Simulation summary

* BaCaIr2O8 [C2, monoclinic]: vdW-DF-C09 (remark: doubtful: it includes the strain energy of another functional's geometry) ΔE_mix vs. C2/c BaIrO4 and C2/c CaIrO4 23.25 meV atom⁻¹